Simulation summary

SrBiSe2F (P4/nmm), (001) surface, ending in Se over Bi, from the bulk band edges
functional: HSE06
surface electron affinity: 4.7 eV

InMg$_{2}$AgSe$_{4}$ (001) surface (Cm, monoclinic), terminated by Mg over Se, from the bulk band edges
functional: r²SCAN+rVV10
surface electron affinity: 4.3 eV

defect chalcopyrite Ga$_{2}$MnS$_{4}$ (102) surface, terminated by S over MnGa$_{2}$S$_{3}$, from the bulk band edges
functional: r²SCAN
surface electron affinity: 4.0 eV

TbTlSe$_{2}$ (10-110) surface (R-3m, rhombohedral), terminated by Se over TlTb, from the bulk band edges
functional: HSE06
remark: 4f levels left out
surface electron affinity: 2.9 eV

BeCd$_{3}$S$_{4}$ (001) surface (I-42m, tetragonal), terminated by a half-occupied layer of Cd over 2 S, from the bulk band edges
functional: HSE06
surface electron affinity: 3.3 eV

AuCuCs$_{2}$Cl$_{6}$ (100) surface (I4/mmm, tetragonal), 3.6 Å film
functional: r²SCAN
surface electron affinity: 5.0 eV

Al(IO3)3 (P63), (10-10) surface, ending in O over O, I and O, from the bulk band edges
functional: HSE06
surface electron affinity: 4.5 eV

TlCs$_{2}$Br$_{5}$ (101) surface (Pnma, orthorhombic), terminated by CsTlBr over Br, from the bulk band edges
functional: HSE06
surface electron affinity: 4.4 eV

delafossite RhCuO$_{2}$ (10-11) surface, terminated by a half-occupied layer of Cu over O, from the bulk band edges
functional: r²SCAN
surface electron affinity: 4.8 eV

Zn$_{4}$CdSe$_{5}$ (001) surface (I-4m2, tetragonal), terminated by a half-occupied layer of Cd over Se, from the bulk band edges
functional: HSE06
surface electron affinity: 3.5 eV

PdSeO$_{4}$ (11-1) surface (C2/c, monoclinic), terminated by O (out of SeO$_{2}$) over SeO (out of SeO$_{2}$) and O, from the bulk band edges
functional: r²SCAN
surface electron affinity: 5.5 eV

beta-PbO (Pbcm), (201) surface, ending in Pb over half a plane of O and Pb, from the bulk band edges
functional: r²SCAN+rVV10
surface electron affinity: 2.8 eV

Zn2TeSe (Cm), (30-1) surface, ending in Zn3Te2Se2 over Zn, from the bulk band edges
functional: r²SCAN+rVV10
surface electron affinity: 3.9 eV

InAg$_{2}$BS$_{4}$ (100) surface (I-4, tetragonal), 13.9 Å film
functional: r²SCAN
surface electron affinity: 3.7 eV

Mg$_{2}$RaS$_{3}$ (010) surface (Immm, orthorhombic), 10.4 Å film
functional: HLE16
surface electron affinity: 2.4 eV

Sn$_{4}$TeS$_{7}$, neutral Sn vacancy (VSn) (next to 6 S) in a sheet, 36-atom cell
functional: SCAN+rVV10
remark: doubtful
electron affinity: 5.5 eV

CdSbS2Br (C2/m), (001) surface, ending in S over Sb, from the bulk band edges
functional: r²SCAN
surface electron affinity: 3.8 eV

Bi4S3Se3 (Pmc21), (110) surface, 7.8 Å film
functional: HSEsol
surface electron affinity: 4.1 eV

Hg$_{2}$MgS$_{3}$ (100) surface (Cmc2$_{1}$, orthorhombic), 12.3 Å film
functional: HSE06
surface electron affinity: 4.3 eV

VAgP$_{2}$Se$_{6}$ (001) surface (P1, triclinic), terminated by Se over 2 Se, from the bulk band edges
functional: HSE06
surface electron affinity: 4.5 eV

stannite CdCu$_{2}$SiTe$_{4}$ (100) surface (I-42m, tetragonal), 12.2 Å film
functional: GGA-PBEsol
surface electron affinity: 4.6 eV

MgSn2O3 (Pnma), (001) surface, ending in O over MgSn, from the bulk band edges
functional: HSE06
surface electron affinity: 2.9 eV

CeH₂P₂O₆ (P3̄m1), two-dimensional structure, thickness 1 layer
functional: LDA
surface electron affinity: 5.5 eV

Cu2CdGeTe4 (I-42m), (110) surface, ending in Te over 2 Cu, from the bulk band edges
functional: HSE06
surface electron affinity: 4.9 eV